[r2SCAN+rVV10 shifted to the HSE06 gap] Ba4P2Se [No. 141]: calculated onset above band gap = 0.44 eV, onset of direct absorption at 10 per μm = 2.23 eV, direct absorption at 589 nm = 8.1 per μm, efficiency of an ideal solar cell 0.5 μm thick by direct absorption = 19.0 %
[r2SCAN+rVV10 shifted to the HSE06 gap] Cs4Tc6Se13 [No. 15]: calculated onset above band gap = 0.19 eV, onset of direct absorption at 10 per μm = 2.23 eV, direct absorption at 589 nm = 8.1 per μm, efficiency of an ideal solar cell 0.5 μm thick by direct absorption = 25.8 %
[r2SCAN shifted to the HSE06 gap] Na2PtS2 [Cmc21]: calculated onset above band gap = 0.67 eV, onset of direct absorption at 10 per μm = 3.12 eV, direct absorption at 589 nm = 0.00 per μm, efficiency of an ideal solar cell 0.5 μm thick by direct absorption = 4.4 %
[r2SCAN+rVV10 shifted to the HSE06 gap] Ba2BiScS5 [Cmc21]: calculated onset above band gap = 0.40 eV, onset of direct absorption at 10 per μm = 2.87 eV, direct absorption at 589 nm = 1.3 per μm, efficiency of an ideal solar cell 0.5 μm thick by direct absorption = 17.4 %
[r2SCAN shifted to the HSE06 gap + SOC] FrMg4Bi2Sb [No. 123]: calculated onset above band gap = 0.41 eV, onset of direct absorption at 10 per μm = 2.18 eV, direct absorption at 589 nm = 7.7 per μm, efficiency of an ideal solar cell 0.5 μm thick by direct absorption = 21.4 %
[r2SCAN+rVV10 shifted to the HSE06 gap] Ca2SnSe4 [Pnma]: calculated onset above band gap = 0.05 eV, onset of direct absorption at 10 per μm = 3.22 eV, direct absorption at 589 nm = 0.00 per μm, efficiency of an ideal solar cell 0.5 μm thick by direct absorption = 8.5 %
[r2SCAN+rVV10 shifted to the HSE06 gap] K5CuP2 [No. 166]: calculated onset above band gap = 0.63 eV, onset of direct absorption at 10 per μm = 2.65 eV, direct absorption at 589 nm = 0.24 per μm, efficiency of an ideal solar cell 0.5 μm thick by direct absorption = 12.4 %
[r2SCAN shifted to the HSE06 gap] BaAl2P2 [No. 11]: calculated onset above band gap = 0.52 eV, onset of direct absorption at 10 per μm = 2.16 eV, direct absorption at 589 nm = 6.5 per μm, efficiency of an ideal solar cell 0.5 μm thick by direct absorption = 11.6 %
[r2SCAN+rVV10 shifted to the HSE06 gap] PbSe2 (lead diselenide) [No. 58]: calculated onset above band gap = 0.39 eV, onset of direct absorption at 10 per μm = 1.14 eV, direct absorption at 589 nm = 18 per μm, efficiency of an ideal solar cell 0.5 μm thick by direct absorption = 16.9 %
[r2SCAN+U shifted to the HSE06 gap] WMo2O6 [P42/mnm]: calculated onset above band gap = 0.47 eV, onset of direct absorption at 10 per μm = 2.02 eV, direct absorption at 589 nm = 21 per μm, efficiency of an ideal solar cell 0.5 μm thick by direct absorption = 19.5 %
[r2SCAN shifted to the HSE06 gap] RbAg2F3 [No. 59]: calculated onset above band gap = 1.38 eV, onset of direct absorption at 10 per μm = 4.25 eV, direct absorption at 589 nm = 0.00 per μm, efficiency of an ideal solar cell 0.5 μm thick by direct absorption = 0.9 %
[r2SCAN+rVV10 shifted to the HSE06 gap] Rb2Ce2MgS6 [No. 12]: calculated onset above band gap = 0.12 eV, onset of direct absorption at 10 per μm = 2.74 eV, direct absorption at 589 nm = 0.00 per μm, efficiency of an ideal solar cell 0.5 μm thick by direct absorption = 9.6 %
[r2SCAN+rVV10 shifted to the HSE06 gap] Sr2ZnAs2 [No. 36]: calculated onset above band gap = 0.22 eV, onset of direct absorption at 10 per μm = 2.43 eV, direct absorption at 589 nm = 5.8 per μm, efficiency of an ideal solar cell 0.5 μm thick by direct absorption = 27.0 %
[r2SCAN+U shifted to the HSE06 gap] CoCrSbO6 [No. 102]: calculated onset above band gap = 0.08 eV, onset of direct absorption at 10 per μm = 2.29 eV, direct absorption at 589 nm = 0.00 per μm, efficiency of an ideal solar cell 0.5 μm thick by direct absorption = 15.9 %
[r2SCAN+U shifted to the HSE06 gap] MgNiPuO6 [No. 15]: calculated onset above band gap = 0.19 eV, onset of direct absorption at 10 per μm = 2.81 eV, direct absorption at 589 nm = 0.00 per μm, efficiency of an ideal solar cell 0.5 μm thick by direct absorption = 11.9 %
[r2SCAN shifted to the HSE06 gap + SOC] Cs2CdI3Br [No. 71]: calculated onset above band gap = 0.23 eV, onset of direct absorption at 10 per μm = 3.83 eV, direct absorption at 589 nm = 0.00 per μm, efficiency of an ideal solar cell 0.5 μm thick by direct absorption = 7.6 %
[r2SCAN shifted to the HSE06 gap + SOC] TlPb2LaSe4 [No. 10]: calculated onset above band gap = 0.34 eV, onset of direct absorption at 10 per μm = 1.84 eV, direct absorption at 589 nm = 17 per μm, efficiency of an ideal solar cell 0.5 μm thick by direct absorption = 16.3 %
[r2SCAN shifted to the HSE06 gap] Li2CeP2 [No. 164]: calculated onset above band gap = 0.40 eV, onset of direct absorption at 10 per μm = 1.97 eV, direct absorption at 589 nm = 23 per μm, efficiency of an ideal solar cell 0.5 μm thick by direct absorption = 19.3 %
[r2SCAN shifted to the HSE06 gap] RbBeUS4 [No. 11]: calculated onset above band gap = 0.00 eV, onset of direct absorption at 10 per μm = 1.47 eV, direct absorption at 589 nm = 12 per μm, efficiency of an ideal solar cell 0.5 μm thick by direct absorption = 31.6 %
[r2SCAN shifted to the HSE06 gap] LiCaAs [No. 62]: calculated onset above band gap = 0.53 eV, onset of direct absorption at 10 per μm = 2.86 eV, direct absorption at 589 nm = 0.22 per μm, efficiency of an ideal solar cell 0.5 μm thick by direct absorption = 13.5 %
[r2SCAN shifted to the HSE06 gap] Li2MgHfS4 [No. 119]: calculated onset above band gap = 1.00 eV, onset of direct absorption at 10 per μm = 3.32 eV, direct absorption at 589 nm = 0.48 per μm, efficiency of an ideal solar cell 0.5 μm thick by direct absorption = 11.3 %
[r2SCAN shifted to the HSE06 gap] GdRuO4 [No. 2]: calculated onset above band gap = 0.15 eV, onset of direct absorption at 10 per μm = 2.27 eV, direct absorption at 589 nm = 1.9 per μm, efficiency of an ideal solar cell 0.5 μm thick by direct absorption = 21.2 %
[r2SCAN+rVV10 shifted to the HSE06 gap] Na3Pu2Cl8 [No. 12]: calculated onset above band gap = 0.02 eV, onset of direct absorption at 10 per μm = 0.54 eV, direct absorption at 589 nm = 1.3 per μm
[r2SCAN shifted to the HSE06 gap] Ca3N2 [Pbcn]: calculated onset above band gap = 0.17 eV, onset of direct absorption at 10 per μm = 3.49 eV, direct absorption at 589 nm = 0.00 per μm, efficiency of an ideal solar cell 0.5 μm thick by direct absorption = 13.1 %